Simulation summary

| Crystal | Symmetry | Theory | Volume of the unit cell (Z = 2) [Å³] |
|---|---|---|---|
| V4SnC3 | P63/mmc | DFT-PBE | 178.7 |